TiNaKO3 [C2/c, #15]; HSE06 hybrid DFT; cell volume V (24 atoms) 344.9 Å³
InPbCsSe3 [Cmcm, #63]; DFT (PBE); volume of the unit cell (Z = 4) 880.1 Å³
Mg2SrO3 [Immm, #71]; rigid-ion Morse (force field); unit cell volume (Z = 2) 149.4 Å³; volume per atom 12.45 Å³
Zn2Au3AgMg2Ca2 [C2, #5]; r2SCAN meta-GGA; unit cell volume (20 atoms) 420.0 Å³
CuPO3 [R32]; DFT (PBE); unit cell volume (hexagonal axes, 45 atoms) 1684 Å³
BeCuMg [Imma, #74]; DFT (PBE); unit cell volume (12 atoms) 155.5 Å³
Ba2ZnF6 [I4/mmm]; r2SCAN meta-GGA; conventional cell volume 271.3 Å³; number of formula units Z 2
Co5ZnBa6Si6O24 [P1, #1]; r²SCAN+U; cell volume 627.5 Å³; number of formula units Z 1
rutile-type RuO2; r2SCAN meta-GGA; cell volume 62.35 Å³; number of formula units Z 2
In8GeSiO16 [P-1, #2]; MACE-MPA-0+D3(BJ) (machine-learned potential); cell volume V (26 atoms) 347.8 Å³; volume per atom 13.38 Å³
Ag3Mg [P63/mmc, #194]; r2SCAN meta-GGA; unit cell volume 139.8 Å³; number of atoms in the cell 8
KRuAs [P4/nmm]; rev-vdW-DF2; cell volume V (6 atoms) 137.8 Å³
NbTaP4 [Cm, #8]; DFT (PBEsol); volume of the unit cell 187.1 Å³; number of formula units Z 2; volume per atom 15.59 Å³
Mo2ZrC2 [Immm, #71]; HSE06 hybrid DFT; volume of the unit cell (Z = 2) 132.0 Å³
V5Al [Cmmm]; DFT-LDA; unit cell volume 154.3 Å³; number of formula units Z 2
Sc2CsTe2 [I4/mmm, #139]; r2SCAN meta-GGA; volume of the unit cell (Z = 2) 348.2 Å³
InAl2P3 [I-4m2]; GFN1-xTB (tight binding); volume of the unit cell (Z = 2) 277.0 Å³
RbK3Ge2As4 [Cm, #8]; MACE-MPA-0+D3(BJ) (machine-learned potential); volume of the conventional unit cell 610.2 Å³; number of atoms in the cell 20
Ti2Fe3SbTe [Fd-3m]; DFT (PBEsol); unit cell volume 1660 Å³; number of atoms in the cell 112
Cr2Mo3 [P4/mmm, #123]; r2SCAN meta-GGA; cell volume (Z = 2) 139.8 Å³
Mo6ThTe8 [R-3, #148]; r2SCAN meta-GGA; volume of the unit cell (hexagonal axes) 1134 Å³; number of atoms in the cell 45
AlSmGe [I41md, #109]; SevenNet-l3i5 (machine-learned potential); conventional cell volume (Z = 4) 262.9 Å³; volume per atom 21.91 Å³
Mn11Ho3C4 [Cmmm, #65]; DFT (PBE); unit cell volume 440.3 Å³; number of atoms in the cell 36
rutile SnO2; DFT (PBE); cell volume (Z = 2) 76.97 Å³
TaHf2 [P3m1, #156]; DFT-LDA; unit cell volume 231.2 Å³; number of atoms in the cell 12
Al3PtCo2 [P4/mmm, #123]; DFT-LDA; unit cell volume 72.03 Å³; number of formula units Z 1
LaY2LuO6 [Cm]; MACE-MPA-0+D3(BJ) (machine-learned potential); unit-cell volume 285.5 Å³; number of atoms in the cell 20
Cs2AgBiBr6 [Fm-3m]; PET-OMat-S (machine-learned potential); unit cell volume (Z = 4) 1513 Å³
CuP2SbSe6 [P-31c, #163]; PET-OMat-S+D3(BJ) (machine-learned potential); conventional cell volume (Z = 2) 468.3 Å³
Be2AlAsSe2 [Pmn21]; r2SCAN meta-GGA; unit cell volume (Z = 2) 229.4 Å³
KLiO [C2/c]; DFT (PBE); unit cell volume 396.5 Å³; number of formula units Z 8
LiB6N4 [P-3m1, #164]; r2SCAN meta-GGA; volume of the unit cell (Z = 6) 613.8 Å³